Simulation summary

Y3As2P (Immm, no. 71) by PBEsol => mean bond length at the P site for 6-fold coordination 2.827 Å